DFT results

Compound, Space group, Method, Result
CdZn3HfSrSb4, #6, PBEsol, unit-cell volume 239.8 Å³; number of formula units Z 1
Zr7HfC4N, #160, r2SCAN, unit-cell volume (hexagonal axes) 613.3 Å³; number of atoms in the cell 39
CaMg3O8, R-3, HSE06, "unit-cell volume (hexagonal axes, 36 atoms) 367.6 Å³"
magnesium zinc tin oxide (MgZnSn2O6), #146, SevenNet-l3i5 (machine-learned potential), unit-cell volume (hexagonal axes) 355.0 Å³; number of atoms in the cell 30; volume per atom 11.83 Å³
c-BAs, -, PBE+D4, unit-cell volume (8 atoms) 108.2 Å³
Hf2CSi, #31, PBEsol, unit-cell volume 123.4 Å³; number of formula units Z 2; volume per atom 15.43 Å³
cesium magnesium silver telluride (CsMgAgTe2), #119, r2SCAN+D4, unit-cell volume 333.2 Å³; number of atoms in the cell 10
gadolinium copper oxide (Gd2CuO4), #139, PBEsol, unit-cell volume 175.4 Å³; number of atoms in the cell 14